First-principles data

Q: What does HSE06 give for rhombohedral Au$_3$Cs$_3$SbP (space group R3m, no. 160)?
A: The calculated direct gap E$_g$^dir is 1.81 eV and the D$_{calc}$ is 6.52 g/cc.

In experiments on AlNaH4 (I41/a), the density is 1.28 g/cm³ (tetragonal).
Task: estimate the HSE06 result for tetragonal AlNaH$_4$.
Answer: calculated direct gap E$_g$^dir 5.97 eV, D$_{calc}$ 1.31 g/cc and energy above the convex hull of competing phases -19 meV atom⁻¹

Q: What does HSE06 give for hexagonal Tl$_2$Ge$_4$O$_9$ (space group P6$_3$/m, no. 176)?
A: The calculated direct gap E$_g$^dir is 4.14 eV and the calculated E$_{gap}$ with SO coupling is 3.91 eV.

Task: estimate the HSE06 result for HgTiO3 (space group R-3).
Answer: calculated direct gap E$_g$^dir 3.05 eV and calculated E$_{gap}$ with SO coupling 2.96 eV

Task: estimate the HSE06+D3 result for Bi2O2S (space group I4/mmm).
Answer: calculated direct gap E$_g$^dir 2.38 eV, calculated E$_{gap}$ with SO coupling 1.23 eV, D$_{calc}$ 9.54 g/cc and energy above the convex hull of competing phases -38 meV atom⁻¹

Task: estimate the HSE06 result for Ba2 Ga1 La1 S5 (space group Ima2).
Answer: calculated direct gap E$_g$^dir 2.93 eV

Task: estimate the r2SCAN result for cubic Cu$_3$CdTi$_4$O$_{12}$ (copper cadmium titanium oxide) (space group Im$\bar{3}$, no. 204).
Answer: calculated direct gap E$_g$^dir 1.32 eV

Task: estimate the HSE06 result for rhombohedral Ra$_2$BiPaO$_6$ (radium bismuth protactinium oxide) (space group R$\bar{3}$, no. 148).
Answer: calculated direct gap E$_g$^dir 4.08 eV